Calculations on cubic PbMg8Si3 (Pm-3m, No. 221) with DFT (LDA) yield a formation energy referenced to the Fm-3m phases of Mg2Pb and Mg2Si of 16.97 meV atom⁻¹.